Simulation summary

1. B19 PtV: PBEsol+DMFT electronic specific-heat coefficient γ 6.556 mJ/(mol K²)
2. InGeS3 (space group C2/m): r2SCAN+rVV10 vibrational entropy at 50 K 20.0 J/(mol K), vibrational entropy at 100 K 54.0 J/(mol K), vibrational entropy at 200 K 113.0 J/(mol K), vibrational entropy at 298 K 155.5 J/(mol K), vibrational entropy at 600 K 238.0 J/(mol K), vibrational entropy at 1000 K 301.0 J/(mol K)
3. ClHoO (space group P4/nmm): r2SCAN meta-GGA vibrational entropy at 50 K 8.1 J/(mol K), vibrational entropy at 100 K 26.4 J/(mol K), vibrational entropy at 200 K 58.5 J/(mol K), vibrational entropy at 298 K 82.8 J/(mol K), vibrational entropy at 600 K 130.5 J/(mol K), vibrational entropy at 1000 K 167.7 J/(mol K)
4. CFe2Ge2ScY (space group Cm): r2SCAN meta-GGA distance to the convex hull 16 meV/atom, E_coh 5.23 eV/atom, D(E_F) 0.36 per eV per atom, unenhanced Sommerfeld coefficient γ 5.88 mJ/(mol K²), crystal density 6.08 g cm⁻³
5. IrRhZr (space group P63/mmc): r2SCAN meta-GGA distance to the convex hull 57 meV/atom, E_coh 6.88 eV/atom, D(E_F) 0.63 per eV per atom, unenhanced Sommerfeld coefficient γ 4.47 mJ/(mol K²), crystal density 13.29 g cm⁻³, ΔE_f with SOC -0.785 eV/atom
6. Ru3Zr7 (space group P63mc): r2SCAN meta-GGA distance to the convex hull 93 meV/atom, E_coh 6.21 eV/atom, D(E_F) 0.97 per eV per atom, unenhanced Sommerfeld coefficient γ 22.8 mJ/(mol K²), crystal density 7.58 g cm⁻³
7. Sr4CoAu (space group P4/mmm): PBEsol+DMFT electronic specific-heat coefficient γ 9.708 mJ/(mol K²)
8. Co13Fe4La2 (space group R3m): r2SCAN meta-GGA distance to the convex hull 100 meV/atom, E_coh 4.64 eV/atom, D(E_F) 0.79 per eV per atom, unenhanced Sommerfeld coefficient γ 35.5 mJ/(mol K²), crystal density 8.19 g cm⁻³
9. amorphous In2O3–MgO–SiO2 (38.9 mol% In2O3, 33.3 mol% MgO, 27.8 mol% SiO2): r2SCAN+rVV10 (remark: a learned potential made the glass) vibrational entropy at room temperature 2.33 k_B per atom, zero point energy E_ZP 72.5 meV/atom
10. Al2PdPt2 (space group P4/mbm): r2SCAN meta-GGA distance to the convex hull 68 meV/atom, E_coh 5.44 eV/atom, D(E_F) 0.26 per eV per atom, unenhanced Sommerfeld coefficient γ 3.10 mJ/(mol K²), crystal density 12.21 g cm⁻³, ΔE_f with SOC -0.895 eV/atom
11. IrMnZn2 (space group P4/mmm): r2SCAN meta-GGA distance to the convex hull 33 meV/atom, E_coh 3.61 eV/atom, D(E_F) 0.43 per eV per atom, unenhanced Sommerfeld coefficient γ 4.04 mJ/(mol K²), crystal density 11.38 g cm⁻³, ΔE_f with SOC -0.275 eV/atom
12. AuCaGaMg (space group C2/m): r2SCAN meta-GGA distance to the convex hull 54 meV/atom, E_coh 3.10 eV/atom, D(E_F) 0.38 per eV per atom, unenhanced Sommerfeld coefficient γ 3.60 mJ/(mol K²), crystal density 6.34 g cm⁻³, ΔE_f with SOC -0.607 eV/atom
13. Se3SrZr (space group Pnma): r2SCAN+rVV10 heat capacity C_v at 50 K 49.0 J/(mol K), heat capacity C_v at 100 K 91.5 J/(mol K), heat capacity C_v at 200 K 114.5 J/(mol K), heat capacity C_v at 298 K 120.0 J/(mol K), heat capacity C_v at 600 K 123.5 J/(mol K), heat capacity C_v at 1000 K 124.5 J/(mol K)
14. AsCuEu (space group P63/mmc): r2SCAN meta-GGA vibrational entropy at 50 K 15.6 J/(mol K), vibrational entropy at 100 K 46.5 J/(mol K), vibrational entropy at 200 K 90.6 J/(mol K), vibrational entropy at 298 K 118.8 J/(mol K), vibrational entropy at 600 K 170.1 J/(mol K), vibrational entropy at 1000 K 208.2 J/(mol K)
15. AuCuPt (space group Cmcm): r2SCAN meta-GGA distance to the convex hull 63 meV/atom, E_coh 4.39 eV/atom, D(E_F) 0.42 per eV per atom, unenhanced Sommerfeld coefficient γ 3.00 mJ/(mol K²), crystal density 16.95 g cm⁻³, ΔE_f with SOC -0.059 eV/atom
16. C2Cr2Sc (space group Fddd): r2SCAN meta-GGA distance to the convex hull 73 meV/atom, E_coh 5.48 eV/atom, D(E_F) 0.40 per eV per atom, unenhanced Sommerfeld coefficient γ 4.75 mJ/(mol K²), crystal density 5.16 g cm⁻³